trigonal potassium lithium sulfate (KLiSO4) was studied in r2SCAN, where its vibrational entropy S_vib at T = 50 K equals 17.5 J/(mol K), its vibrational entropy S_vib at T = 100 K equals 51.1 J/(mol K), its vibrational entropy S_vib at T = 200 K equals 105.0 J/(mol K), its vibrational entropy S_vib at T = 298 K equals 147.7 J/(mol K), its vibrational entropy S_vib at T = 600 K equals 242.9 J/(mol K) and its vibrational entropy S_vib at T = 1000 K equals 324.1 J/(mol K).
YP3O9 (Cc) was studied in r2SCAN, where its vibrational entropy S_vib at T = 50 K equals 22 J/(mol K), its vibrational entropy S_vib at T = 100 K equals 65 J/(mol K), its vibrational entropy S_vib at T = 200 K equals 150 J/(mol K), its vibrational entropy S_vib at T = 298 K equals 221 J/(mol K), its vibrational entropy S_vib at T = 600 K equals 390 J/(mol K) and its vibrational entropy S_vib at T = 1000 K equals 538 J/(mol K).
SmCuS2 (P2_1/c) was studied in r2SCAN, where its vibrational entropy S_vib at T = 50 K equals 15.2 J/(mol K), its vibrational entropy S_vib at T = 100 K equals 45.6 J/(mol K), its vibrational entropy S_vib at T = 200 K equals 97.2 J/(mol K), its vibrational entropy S_vib at T = 298 K equals 132.8 J/(mol K), its vibrational entropy S_vib at T = 600 K equals 200.0 J/(mol K) and its vibrational entropy S_vib at T = 1000 K equals 250.4 J/(mol K).
Cu2HgGeSe3S (Cm) was studied in r2SCAN, where its vibrational entropy S_vib at T = 50 K equals 53.6 J/(mol K), its vibrational entropy S_vib at T = 100 K equals 126.4 J/(mol K), its vibrational entropy S_vib at T = 200 K equals 236.8 J/(mol K), its vibrational entropy S_vib at T = 298 K equals 310.4 J/(mol K), its vibrational entropy S_vib at T = 600 K equals 445.6 J/(mol K) and its vibrational entropy S_vib at T = 1000 K equals 546.4 J/(mol K).
When HfN (Fm-3m) is measured, the standard entropy is 45.66 J/(mol K) (298 K). Within r2SCAN, rock-salt hafnium mononitride (HfN) is found to have a vibrational entropy S_vib at T = 50 K of 3.6 J/(mol K), a vibrational entropy S_vib at T = 100 K of 13.8 J/(mol K), a vibrational entropy S_vib at T = 200 K of 31.8 J/(mol K), a vibrational entropy S_vib at T = 298 K of 46.4 J/(mol K), a vibrational entropy S_vib at T = 600 K of 77.2 J/(mol K) and a vibrational entropy S_vib at T = 1000 K of 101.6 J/(mol K).
Within r2SCAN+rVV10, Rb4OBr2 (I4/mmm) is found to have a vibrational entropy S_vib at T = 50 K of 100.8 J/(mol K), a vibrational entropy S_vib at T = 100 K of 191.8 J/(mol K), a vibrational entropy S_vib at T = 200 K of 300.3 J/(mol K), a vibrational entropy S_vib at T = 298 K of 367.5 J/(mol K), a vibrational entropy S_vib at T = 600 K of 487.2 J/(mol K) and a vibrational entropy S_vib at T = 1000 K of 576.1 J/(mol K).
Within r2SCAN+U, Y2NiCoO6 (P2_1/c) is found to have a vibrational entropy S_vib at T = 50 K of 7 J/(mol K), a vibrational entropy S_vib at T = 100 K of 36 J/(mol K), a vibrational entropy S_vib at T = 200 K of 111 J/(mol K), a vibrational entropy S_vib at T = 298 K of 180 J/(mol K), a vibrational entropy S_vib at T = 600 K of 332 J/(mol K) and a vibrational entropy S_vib at T = 1000 K of 454 J/(mol K).
Hf3GeO8 (I-42m) was studied in r2SCAN, where its vibrational entropy S_vib at T = 50 K equals 16 J/(mol K), its vibrational entropy S_vib at T = 100 K equals 56 J/(mol K), its vibrational entropy S_vib at T = 200 K equals 145 J/(mol K), its vibrational entropy S_vib at T = 298 K equals 223 J/(mol K), its vibrational entropy S_vib at T = 600 K equals 398 J/(mol K) and its vibrational entropy S_vib at T = 1000 K equals 542 J/(mol K).
CeOs4P12 (Im-3) was studied in r2SCAN, where its vibrational entropy S_vib at T = 50 K equals 20 J/(mol K), its vibrational entropy S_vib at T = 100 K equals 83 J/(mol K), its vibrational entropy S_vib at T = 200 K equals 238 J/(mol K), its vibrational entropy S_vib at T = 298 K equals 367 J/(mol K), its vibrational entropy S_vib at T = 600 K equals 638 J/(mol K) and its vibrational entropy S_vib at T = 1000 K equals 848 J/(mol K).
Within r2SCAN, SnSbO4 (Cmmm) is found to have a vibrational entropy S_vib at T = 50 K of 8.4 J/(mol K), a vibrational entropy S_vib at T = 100 K of 31.2 J/(mol K), a vibrational entropy S_vib at T = 200 K of 81.0 J/(mol K), a vibrational entropy S_vib at T = 298 K of 123.6 J/(mol K), a vibrational entropy S_vib at T = 600 K of 215.4 J/(mol K) and a vibrational entropy S_vib at T = 1000 K of 288.6 J/(mol K).
CrSn(PO4)2 (P21/m) was studied in r2SCAN+U, where its vibrational entropy S_vib at T = 50 K equals 12 J/(mol K), its vibrational entropy S_vib at T = 100 K equals 48 J/(mol K), its vibrational entropy S_vib at T = 200 K equals 127 J/(mol K), its vibrational entropy S_vib at T = 298 K equals 196 J/(mol K), its vibrational entropy S_vib at T = 600 K equals 358 J/(mol K) and its vibrational entropy S_vib at T = 1000 K equals 497 J/(mol K).
Within r2SCAN, RhSbO4 (P2_1/c) is found to have a vibrational entropy S_vib at T = 50 K of 3.6 J/(mol K), a vibrational entropy S_vib at T = 100 K of 19.2 J/(mol K), a vibrational entropy S_vib at T = 200 K of 60.6 J/(mol K), a vibrational entropy S_vib at T = 298 K of 98.4 J/(mol K), a vibrational entropy S_vib at T = 600 K of 184.8 J/(mol K) and a vibrational entropy S_vib at T = 1000 K of 256.8 J/(mol K).
Ba2ErCu3O6 (P4/mmm) was studied in r2SCAN, where its vibrational entropy S_vib at T = 50 K equals 31 J/(mol K), its vibrational entropy S_vib at T = 100 K equals 101 J/(mol K), its vibrational entropy S_vib at T = 200 K equals 226 J/(mol K), its vibrational entropy S_vib at T = 298 K equals 320 J/(mol K), its vibrational entropy S_vib at T = 600 K equals 511 J/(mol K) and its vibrational entropy S_vib at T = 1000 K equals 660 J/(mol K).
Within r2SCAN, Ba5Rh2O9 (P321) is found to have a vibrational entropy S_vib at T = 50 K of 50 J/(mol K), a vibrational entropy S_vib at T = 100 K of 142 J/(mol K), a vibrational entropy S_vib at T = 200 K of 309 J/(mol K), a vibrational entropy S_vib at T = 298 K of 435 J/(mol K), a vibrational entropy S_vib at T = 600 K of 693 J/(mol K) and a vibrational entropy S_vib at T = 1000 K of 891 J/(mol K).
Within r2SCAN+U, MgMnTeO6 (P-31c) is found to have a vibrational entropy S_vib at T = 50 K of 4.5 J/(mol K), a vibrational entropy S_vib at T = 100 K of 23.4 J/(mol K), a vibrational entropy S_vib at T = 200 K of 78.3 J/(mol K), a vibrational entropy S_vib at T = 298 K of 132.3 J/(mol K), a vibrational entropy S_vib at T = 600 K of 261.0 J/(mol K) and a vibrational entropy S_vib at T = 1000 K of 368.1 J/(mol K).
TiO(IO3)2 (Cmc2_1) was studied in r2SCAN+rVV10, where its vibrational entropy S_vib at T = 50 K equals 19 J/(mol K), its vibrational entropy S_vib at T = 100 K equals 60 J/(mol K), its vibrational entropy S_vib at T = 200 K equals 142 J/(mol K), its vibrational entropy S_vib at T = 298 K equals 211 J/(mol K), its vibrational entropy S_vib at T = 600 K equals 359 J/(mol K) and its vibrational entropy S_vib at T = 1000 K equals 480 J/(mol K).